Computed values

## Fe<sub>8</sub>Co<sub>4</sub>SnGe<sub>3</sub> [No. 215]
hybrid DFT (HSE06) results
remark: another spin order may be lower
magnetic moment per formula unit: 29.70 μB

## Sr4Cr2Ru2O11 [I4mm]
DFT (r2SCAN) results
total spin moment: 0.00 μB/formula unit

## CrMn<sub>2</sub>ScN [No. 123]
DFT (LDA) results
remark: doubtful; another spin order may be lower
total spin moment: 2.63 μB/formula unit

## rubidium tetrachlorocadmate (Rb<sub>2</sub>CdCl<sub>4</sub>) [No. 139]
DFT (r2SCAN) results
total magnetic moment per formula unit: 0.00 μB

## MgMnCu<sub>2</sub>N [No. 123]
HSEsol results
total magnetic moment per formula unit: 0.00 μB

## Cs<sub>2</sub>PdAu<sub>2</sub>(CN)<sub>4</sub> [No. 2]
r2SCANh results
total magnetic moment per formula unit: 0.00 μB

## TiSnSi [P4/nmm]
DFT (r2SCAN) results
total magnetic moment: 0.00 μB per formula unit

## WVTiC<sub>3</sub> [No. 174]
DFT (LDA) results
total magnetic moment per formula unit: 0.00 μB